Simulation summary

GaBP2 (P3m1); PBEsol; volume of the conventional unit cell 62.24 Å³; number of formula units Z 1; volume per atom 15.56 Å³
orthorhombic YCoC₂ (Amm2, orthorhombic); r2SCAN; conventional cell volume 95.44 Å³; number of atoms in the cell 8